Computed values

Q: What does HSE06+D3 give for X2 phase Y2SiO5?
A: The unit cell volume is 833.9 Å³, the number of formula units Z is 8 and the volume per atom is 13.03 Å³.

Task: estimate the LDA result for Ge2InGaSe5 [P3m1].
Answer: unit cell volume (9 atoms) 197.8 Å³